DFT results

| Crystal | Space group | Method | Remark | Result |
|---|---|---|---|---|
| orthorhombic intermetallic WCr5 | Cmmm | DFT (LDA) | doubtful: the run may have ended in a false, metastable or unconverged electronic or spin state | net magnetic moment 0.00 μB per formula unit |
| InGaTe3 | Cc | HSE06+D3 | - | magnetic moment per formula unit 0.00 μB |
| monoclinic LiAgZnGaAlS5 | P2_1 | DFT-HSE06 | - | magnetic moment per formula unit 0.00 μB |
| L12 VPt3 | - | DFT-PBEsol | - | magnetic moment 1.25 μB per formula unit |
| monoclinic NaAg(NO2)2 | C2/m | DFT-r2SCAN | - | magnetic moment per formula unit 0.00 μB |
| orthorhombic thulium silver selenide (TmAgSe2) | P2_12_12_1 | DFT-r2SCAN | 4f moments left out | net moment 0.00 μB/formula unit |
| monoclinic potassium magnesium neptunium selenide (K2MgNp2Se6) | C2/m | r2SCAN+rVV10 | - | magnetic moment 0.00 μB/formula unit |
| cubic niobium manganese aluminum carbide (NbMn6AlC2) | Fm-3m | DFT-r2SCAN | - | magnetic moment per formula unit 14.83 μB |
| FePtNi2 | F222 | HISS | another spin order may be lower | total magnetic moment per formula unit 5.67 μB |
| trigonal tantalum chromium molybdenum carbide (TaCrMoC3) | P3m1 | DFT-PBEsol | another spin order may be lower | magnetic moment per formula unit 1.58 μB |
| tetragonal gallium tin arsenide (GaSn2As) | I-42d | r2SCAN+rVV10 | - | total magnetic moment 0.00 μB per formula unit |
| cubic strontium aluminum rhodium oxide (Sr2AlRhO6) | Fm-3m | DFT-r2SCAN | - | net moment 0.00 μB/formula unit |
| orthorhombic HFeSe2 | Pnnm | r2SCAN+rVV10 | another spin order may be lower | magnetic moment per formula unit 0.93 μB |
| hexagonal technetium osmium carbide (Tc2Os2C) | P6_3/mmc | DFT-r2SCAN | - | magnetic moment per formula unit 0.00 μB |
| triclinic Li4Ag5CuCd4In10S24 | P1 | r2SCAN+rVV10 | - | net magnetic moment 0.00 μB per formula unit |
| rhombohedral Pb2TiO3(TeO3) | R3 | DFT-HSE06 | - | total magnetic moment 0.00 μB/formula unit |